{"compound": "As1 B3 O6", "space_group": "C2", "method": "r2SCAN meta-GGA", "powder d [pm/V]": 1.15, "largest d with pump and harmonic polarised alike [pm/V]": 1.59, "Miller ratio [pm/V]": 0.133}
{"compound": "copper cadmium gallium telluride (CuCd2GaTe4)", "space_group": "I-42m", "method": "r2SCAN meta-GGA", "powder d [pm/V]": 101, "largest d with pump and harmonic polarised alike [pm/V]": 137, "Miller ratio [pm/V]": 0.166}
{"compound": "strontium calcium tungsten oxide (SrCa2WO6)", "space_group": "R3", "method": "r2SCAN meta-GGA", "powder d [pm/V]": 1.87, "largest d with pump and harmonic polarised alike [pm/V]": 2.49, "Miller ratio [pm/V]": 0.087}
{"compound": "Ca4LaO(BO3)3", "space_group": "Cm", "method": "r2SCAN meta-GGA", "powder d [pm/V]": 1.43, "largest d with pump and harmonic polarised alike [pm/V]": 2.16, "Miller ratio [pm/V]": 0.165}
{"compound": "Ag2InBS4", "space_group": "I-4", "method": "r2SCAN meta-GGA", "powder d [pm/V]": 32.5, "largest d with pump and harmonic polarised alike [pm/V]": 44.4, "Miller ratio [pm/V]": 0.164}
{"compound": "calcium yttrium aluminum oxide (CaYAl3O7)", "space_group": "Cmm2", "method": "r2SCAN meta-GGA", "powder d [pm/V]": 0.24, "largest d with pump and harmonic polarised alike [pm/V]": 0.35, "Miller ratio [pm/V]": 0.026}
{"compound": "MgIn2TiO6", "space_group": "R3", "method": "r2SCAN meta-GGA", "powder d [pm/V]": 3.75, "largest d with pump and harmonic polarised alike [pm/V]": 5.48, "Miller ratio [pm/V]": 0.084}